Compound, Symmetry, System, Theory, Remark, Result
CdThV2O8, I-4m2, -, r2SCAN, -, r2SCAN Eg w/o SOC 3.48 eV
tetragonal CaNi2Zn9, "I4_1/amd, No. 141", -, r2SCAN, -, ΔEf -0.24 eV/atom
tetragonal CaCu2O4, "I4_1/a, No. 88", -, r2SCAN + spin-orbit coupling, "The undoped crystal's own electrons and holes change the coefficient by 10 μV/K or more up to 10¹⁸ per cm³ at 600 K and up to 10¹⁹ at 900 K, and the second set's often at heavier doping and lower temperature too. Those values, of which some even have their sign reversed, hang on the gap, and on giving electrons and holes the same relaxation time. r2SCAN usually makes a gap too narrow; The holes are so heavy that they may hop rather than move in bands, which the calculation assumes", S_undoped(600 K) with DOS scattering -791 uV/K; S_undoped(900 K) with DOS scattering -531 uV/K
HfRuPt2, P4/mmm, -, r2SCAN, -, C11 387 GPa; C12 198 GPa; C13 181 GPa; C33 412 GPa; C44 174 GPa; C66 182 GPa
tetragonal Ta3Co5B2, "P4/mbm, No. 127", -, r2SCAN, -, DOS at the Fermi level (SOC included) 0.27 per eV per atom; atomization energy per atom with SOC 6.18 eV/atom
trigonal Mn2Fe3Al4, "P-3m1, No. 164", -, r2SCAN, -, computed bandgap energy 0.00 eV
hexagonal In2ZrC, "P6_3/mmc, No. 194", -, PET-OMAD-S (machine-learned potential), doubtful: it relaxed to a cell whose proportions differ from the given one's by over 8%, ΔEf 0.68 eV/atom
monoclinic La6Sb2AsTe3, "C2/m, No. 12", -, r2SCAN+rVV10, -, Vzz at the Sb nucleus 1.62 ×10²¹ V/m²; quadrupole asymmetry parameter for antimony 0.21; absolute value of the nuclear quadrupole coupling constant of antimony 21.3 MHz; highest-frequency Sb NQR line 6.32 MHz; Vzz at the As nucleus -1.15 ×10²¹ V/m²; quadrupole asymmetry parameter for arsenic 0.82
monoclinic K6Ti2O7, "P2_1/c, No. 14", -, r2SCAN, -, ΔEf -2.42 eV/atom
monoclinic MnSnSe4, "P2/m, No. 10", "two-dimensional structure, 3 layers", PBEsol+DMFT, -, largest local d moment surviving at long times in the paramagnet 3.219 μB; highest instantaneous on-site magnetic moment of the d electrons 3.442 μB
Bi(0001)/HfC(001), -, -, r2SCAN+rVV10, -, W_sep 0.65 J/m²; metal–substrate work of adhesion Wa (not exceeding 2σ_metal) 0.62 J/m²; contact angle (CA) 0 °; interlayer distance at the interface 2.81 Å
orthorhombic Ba7CoV6O21Cl4, "Cmcm, No. 63", -, r2SCAN+U shifted to the HSE06 gap, -, "na(589 nm) 2.05; refractive index along the b axis at 589 nm 2.04; n (E ∥ c, λ = 589 nm) 1.94"
orthorhombic MgNiO3, "Pnma, No. 62", -, r2SCAN+U, -, b-axis hole effective mass 1.4 m_0; mh* along a 7.4 m_0; hole effective mass along c 10 m_0
cubic thorium disulfide (ThS2), "Fm-3m, No. 225", -, HSE06, -, computed bandgap energy 3.34 eV
TmNiGe, Pnma, -, r2SCAN, -, absolute value of the nuclear quadrupole coupling constant of germanium 31.8 MHz; highest-frequency Ge NQR line 5.26 MHz
orthorhombic YCuSn, "Pnma, No. 62", -, HSE06, -, computed bandgap energy 0.00 eV
monoclinic Eu3Cu2Se4, "C2/m, No. 12", -, r2SCAN, -, calculated density 7.02 g/cm³; energy above the convex hull of competing phases 118 meV/atom; cohesive energy 4.23 eV/atom; density of states at the Fermi level 0.07 per eV per atom
orthorhombic Au3Al, "Immm, No. 71", -, r2SCAN, -, plasma frequency 6.61 eV; rms Fermi velocity ⟨v_F²⟩^(1/2) 11.3 ×10⁵ m/s; λ × ρ0 13.3 ×10⁻¹⁶ Ω m²; smallest principal plasma frequency 5.28 eV; plasma frequency along the direction where it is highest 7.30 eV; figure of merit ρλ along the optimal transport axis 11.5 ×10⁻¹⁶ Ω m²
Hg5Te4S, R3m, -, HSE06, -, computed band gap with SOC 0.00 eV
tetragonal In2Se2S, "I4_1md, No. 109", vacancy on the In sublattice, r2SCAN+rVV10 with HSE06 band edges, further charges may be stable, ZPL of the conduction-band-to-defect transition (initial charge state +1) 1.21 eV; classical energy barrier to non-radiative electron capture by the defect in charge state +1 0.00 eV
orthorhombic CaInSn4, "Immm, No. 71", -, PBEsol, -, ΔEf -0.28 eV/atom
zircon-type bismuth vanadate, -, interstitial O, r2SCAN with HSE06 band edges, -, "ZPL of the conduction-band-to-defect transition (initial charge state -1) 2.23 eV; reorganization energy for electron capture by the q = -1 defect 1.83 eV; mean phonon energy of the q → q − 1 electron-capture transition with q = -1 52 meV; HR factor S, lower limit (e⁻ capture, charge state -1) 34.9; classical energy barrier to non-radiative electron capture by the defect in charge state -1 0.02 eV"
trigonal Sc2Au4ZnAl, "P-3m1, No. 164", -, r2SCAN, -, calculated density 11.05 g/cm³; energy above the convex hull of competing phases 3 meV/atom; cohesive energy 4.07 eV/atom; density of states at the Fermi level 0.26 per eV per atom
Os4Ni5, I4/mmm, -, r2SCAN+rVV10, -, average volume per atom 12.1 Å³/atom